- euclase (BeAlSiO4(OH)): optB86b-vdW C33 305 GPa, C44 102 GPa, C66 76.6 GPa